We ran the Boltzmann equation for a metal (on r²SCAN's electron-phonon coupling, with PBEsol's spin-orbit correction) on ordered Hf$_{0.8}$Zr$_{0.2}$C (I4/m) and found that its electron mean free path λ at 300 K (r2SCAN, with any SOC correction) is 25.0 nm, its intrinsic (phonon-limited) resistivity ρ$_e$-ph at T = 300 K (r²SCAN plus SOC correction, if any) is 15.02 μΩ cm, its ρ(300 K) for 8 nm × 8 nm wire (r2SCAN, SOC-corrected where applicable) is 42.4 μΩ cm, its r2SCAN Drude scattering time τ of electrons at 300 K, including any SOC correction is 29.1 fs, its resistivity anisotropy ρ$_{max}$/ρ$_{min}$ is 1.00 and its intrinsic (phonon-limited) resistivity along the easy transport direction at 300 K is 14.98 μΩ cm.